Within r2SCAN with HSE06 band edges, a F atom occupying a Se lattice site in Ag2CdSiSe2S2 (C2, no. 5) is found to have an emission width at 300 K (hole capture at charge -1) of 0.30 eV. A Sn atom occupying a Bi lattice site in Ba2BiInS5 (Cmc2_1, no. 36) was studied in r2SCAN+rVV10 with HSE06 band edges (remark: further charges may be stable), where its emission width at 300 K (hole capture at charge -1) equals 0.42 eV. A vanadium atom occupying a Sn lattice site in Ag2MgSnS4 (P-42m, no. 111) was studied in r2SCAN with HSE06 band edges, where its emission width at 300 K (electron capture at charge +1) equals 0.31 eV. Within DD-RSH-CAM, interstitial W in Dy2O3 (Ia-3) (remark: further charges may be stable) is found to have an emission width at 300 K (electron capture at charge +4) of 0.71 eV. Within r2SCAN+rVV10 with HSE06 band edges, Ca vacancy in SrCaMgSbAs (Cmc21) (remark: further charges may be stable) is found to have an emission width at 300 K (electron capture at charge +2) of 0.37 eV. Within r2SCAN with HSE06 band edges, Si vacancy in γ-Y2Si2O7 (P21/c) is found to have an emission width at 300 K (electron capture at charge -3) of 0.79 eV. N on Se's site in marcasite-type FeSe2 (Pnnm) was studied in r2SCAN with HSE06 band edges (remark: further charges may be stable), where its emission width at 300 K (hole capture at charge -1) equals 0.28 eV. Within r2SCAN with HSE06 band edges, a Be atom occupying a B lattice site in ZnTi(BO3)2 (P2_1/c, no. 14) is found to have an emission width at 300 K (electron capture at charge 0) of 0.75 eV. A F atom occupying an O lattice site in Ga3O3(PO4) (R3m, no. 160) (Wyck. 9b, frac. coords. 0.21 0.79 0.77) was studied in r2SCAN with HSE06 band edges, where its emission width at 300 K (hole capture at charge 0) equals 0.85 eV. Within r2SCAN with HSE06 band edges, a Li atom occupying a Ca lattice site in Ca2Zr3O8 (C2/m, no. 12) (remark: further charges may be stable) is found to have an emission width at 300 K (electron capture at charge 0) of 0.73 eV. Within r2SCAN with HSE06 band edges, a Si antisite on the P site in KSi2P3 (C2/c, no. 15) (on the 8f position with (x, y, z) = (0.13, 0.19, 0.32)) is found to have an emission width at 300 K (hole capture at charge -1) of 0.35 eV. The O self-interstitial in Ruddlesden-Popper distrontium titanate (I4/mmm, no. 139) was studied in r2SCAN with HSE06 band edges, where its emission width at 300 K (hole capture at charge -2) equals 0.61 eV.